compound; symmetry; theory; remark; result
KSr2AsO; P4/mmm; SevenNet-l3i5+D3(BJ) (machine-learned potential); -; formation energy from the elements -1.56 eV per atom
α-SnO; P4/nmm; r2SCAN with spin–orbit coupling; The undoped crystal's own electrons and holes change the coefficient by 10 μV/K or more up to 10²⁰ per cm³ at 300 K, up to 10²⁰ at 600 K and up to 10²⁰ at 900 K, and the second set's often at heavier doping and lower temperature too. Those values, of which some even have their sign reversed, hang on the gap, and on giving electrons and holes the same relaxation time. r2SCAN usually makes a gap too narrow. HSE06 gives these bands a gap of 0.27 eV; "undoped thermopower S at 300 K with relaxation time inversely proportional to the DOS -153 uV/K; undoped thermopower S at 600 K with relaxation time inversely proportional to the DOS -128 uV/K; undoped thermopower S at 900 K with relaxation time inversely proportional to the DOS -115 uV/K"
AgHg2GaTe4; I-42m, #121; PBEsol; -; formation energy from the elements -0.18 eV per atom
Ca2Pt3Cu; P63/mmc; r2SCAN; -; "dip position in the reflection spectrum 550 nm; dip reflectivity R_dip 51 %"